DFT results

We ran PBEsol on rhombohedral Mn<sub>2</sub>MgGeO<sub>6</sub> (R3, No. 146) (remark: not the ground state) and found that its net magnetization is 0.80 μB per atom.
We ran r2SCAN on orthorhombic CuPtY (Cmcm, No. 63) and found that its net magnetization is 0.00 μB per atom.
When TiIr (Pm-3m) is calculated with r2SCAN, the net magnetization is 0.35 μB per atom.
We ran r2SCAN+rVV10 on orthorhombic Sn<sub>4</sub>Pd<sub>2</sub>Sr (Cmcm, No. 63) and found that its net magnetization is 0.00 μB per atom.
We ran PBEsol on rhombohedral CoRhTiGe (R3m, No. 160) ((0001) in-plane biaxial strain of +0.8%) and found that its net magnetization is 0.00 μB per atom.
When palladosilicide (Pd<sub>2</sub>Si) is calculated with RPBE, the net magnetization is 0.00 μB per atom.
We ran v2-sregTM on Co4PtPd2Ni3 (P4mm) (at 20 GPa) and found that its net magnetization is 0.98 μB per atom.
We ran r2SCAN on tetragonal Al<sub>4</sub>Ni<sub>15</sub>Fe (P4/mmm, No. 123) and found that its net magnetization is 0.45 μB per atom.
When monoclinic Nb<sub>3</sub>O<sub>5</sub> (Cc, No. 9) is calculated with r2SCAN, the net magnetization is 0.00 μB per atom.
When tetragonal BiSc<sub>2</sub>Y<sub>2</sub>Sb (I4mm, No. 107) is calculated with r2SCAN+rVV10, the net magnetization is 0.48 μB per atom.
When tetragonal CrGaNiO<sub>4</sub> (P4<sub>1</sub>22, No. 91) is calculated with r2SCAN+U, the net magnetization is 0.00 μB per atom.
We ran r2SCAN+rVV10 on monoclinic NbFeTe<sub>5</sub> (P2<sub>1</sub>/m, No. 11) and found that its net magnetization is 0.00 μB per atom.
When monoclinic TiUBr<sub>6</sub> (C2/m, No. 12) is calculated with r2SCAN+U+rVV10, the net magnetization is 0.00 μB per atom.
When NaGaUCl6 (P-31c) is calculated with r2SCAN+U, the net magnetization is 0.22 μB per atom.
We ran r2SCAN+rVV10 on monoclinic Ru<sub>2</sub>OBr<sub>8</sub> (C2/m, No. 12) and found that its net magnetization is 0.00 μB per atom.
When trigonal OsLaSbO<sub>6</sub> (P312, No. 149) is calculated with vdW-DF-cx, the net magnetization is 0.22 μB per atom.